Calculated properties

Calculations on S2TlY (space group R3m) with rSCAN yield a unit cell volume (hexagonal axes, 12 atoms) of 315.3 Å³ and a volume per atom of 26.28 Å³.
With r²SCAN+rVV10, we obtain for Cd3Mg2S4Te (space group I-4m2) a unit cell volume (20 atoms) of 512.6 Å³.